Computed values

When Ca2MgAg in Amm2 is calculated with r2SCAN meta-GGA, the energy above hull is 74 meV/atom, the cohesive energy is 2.33 eV/atom, the states at Fermi level is 0.70 per eV per atom, the unenhanced Sommerfeld coefficient is 6.64 mJ/(mol K²) and the density is 2.96 g/cm³.